Task: estimate the r2SCAN result for triclinic MoPrO4Br (space group P-1, No. 2).
Answer: cell volume 542.9 Å³, number of atoms in the cell 28 and volume per atom 19.39 Å³

Task: estimate the r2SCAN result for Sr2Ni17 (space group R-3m).
Answer: cell volume (hexagonal axes, 57 atoms) 732.4 Å³

Q: What does r2SCAN give for AuCu3-type Sn3Gd?
A: The cell volume is 104.1 Å³ and the number of atoms in the cell is 4.

Task: estimate the LDA result for monoclinic SiC (space group Cm, No. 8).
Answer: cell volume (12 atoms) 122.4 Å³

Q: What does MACE-MPA-0 (machine-learned potential) give for rutile RhO2?
A: The cell volume (Z = 2) is 65.55 Å³.

Task: estimate the rigid-ion Morse (force field) result for orthorhombic Zn2CaO3 (space group Immm, No. 71).
Answer: cell volume 133.4 Å³ and number of formula units Z 2

Q: What does r²SCAN+rVV10 give for TlAs4O6Br (space group P6/mmm)?
A: The cell volume (Z = 1) is 214.8 Å³.

Task: estimate the r²SCAN+U result for monoclinic Ti3CrLa3O12 (space group Pm, No. 6).
Answer: cell volume (Z = 1) 234.1 Å³

Task: estimate the PBEsol result for D022 Ga3Ta.
Answer: cell volume 124.4 Å³, number of atoms in the cell 8 and volume per atom 15.55 Å³

Task: estimate the r2SCAN result for monoclinic Zr2Se2S (space group C2/m, No. 12).
Answer: cell volume (20 atoms) 445.0 Å³ and volume per atom 22.25 Å³

Q: What does r2SCAN give for orthorhombic Al3Pd5 (space group Pbam, No. 55)?
A: The cell volume (16 atoms) is 228.6 Å³.

Task: estimate the r²SCAN+rVV10 result for monoclinic TcIn7Ag8Te8Se8 (space group C2, No. 5).
Answer: cell volume (Z = 2) 1912 Å³